{"formula": "La4N3", "sg": "R-3m", "xc": "r2SCAN+D4, with faces that a learned potential relaxed and DFT didn't", "formation energy of a 5 nm nanoparticle from MLIP-relaxed slabs (no DFT relaxation) [eV per atom]": -1.228}
{"formula": "InY3N", "sg": "Pm-3m", "xc": "r2SCAN, with faces that a learned potential relaxed and DFT didn't", "formation energy of a 5 nm nanoparticle from MLIP-relaxed slabs (no DFT relaxation) [eV per atom]": -0.919}